TaAl (Fd-3m) was studied in r²SCAN+rVV10, where its net magnetic moment μ equals 0.0 μB per atom.
P21/m HfS3(001) on Fd-3m Bi2Sn2O7(110) was studied in r²SCAN+rVV10, where its W_sep equals 0.24 J/m², its shortest distance across the interface equals 2.97 Å and its interface dipole Δ equals -0.61 eV.
triclinic Ag2CrF6 (P-1) was studied in r²SCAN+U, where its average phonon frequency ⟨ω⟩ equals 237 cm⁻¹, its first-moment Debye temperature equals 455 K, its width of the largest phonon bandgap equals 54 cm⁻¹, its phonon zero-point energy E_ZP equals 44.1 meV per atom and its specific heat c_v at 298 K equals 0.511 J/(g K).
Within PET-OMat-S (machine-learned potential), orthorhombic Cu2InSn (Pmmn) (input structure: Pmmn, No. 59) is found to have an isotropic shear modulus μ (Hill approximation) of 20.66 GPa, an E_VRH of 56.47 GPa, a Hill-averaged Poisson ratio of 0.366, a longitudinal acoustic velocity (polycrystalline average) of 3.548 km s⁻¹, a polycrystalline transverse sound velocity of 1.629 km s⁻¹ and a Debye temperature derived from elastic moduli of 204.0 K.
Within HSE06+D3(BJ), monoclinic Hf2Zr2S5Se3 (Pm) is found to have a calculated E_g^dir of 1.316 eV.
The (210) surface of LiRu2Si (Fm-3m) was studied in r2SCAN, where its surface energy equals 1.9 J/m².
Within r2SCAN, monoclinic CaY2Ni4Ga2 (C2/m) is found to have a bulk modulus K of 94 GPa.
3R-MoS2 (R3m) (+2% uniaxial strain along [1-100], other dimensions held) was studied in rVV10, where its minimum optical phonon frequency ω_min at the Γ point (imaginary modes negative) equals 264.4 cm⁻¹.
tetragonal Li2PbMgO4 (I-4m2) was studied in r2SCAN, where its distance to the convex hull equals 11 meV per atom, its cohesive energy per atom equals 4.30 eV per atom, its theoretical density equals 6.17 g/cc and its formation enthalpy with spin-orbit coupling equals -1.889 eV per atom.
Within r²SCAN+rVV10, P6_3/mmc Nd (0001) on a R-3m LaCuO2 (01-12) substrate is found to have a shortest distance across the interface of 2.28 Å and an interface dipole Δ of 0.86 eV.
orthorhombic Sc6Pd5Al (Cmmm) was studied in r2SCAN, where its unscreened Drude ħω_p equals 4.55 eV, its lowest bare plasma energy over all polarisations equals 4.23 eV, its lowest plasmon energy equals 12.37 eV, its plasmonic figure of merit −ε′/ε″ at 633 nm equals 0.48, its solar absorptance at zero transmittance equals 41 % and its luminous transmittance of a 10 nm thick film equals 50 %.
orthorhombic Y2Rh2CuSi3 (Amm2) was studied in r2SCAN, where its minimum copper–silicon bond distance d_min equals 2.30 Å, its minimum rhodium–silicon bond distance d_min equals 2.39 Å, its minimum yttrium–silicon bond distance d_min equals 3.04 Å and its minimum yttrium–copper bond distance d_min equals 3.06 Å.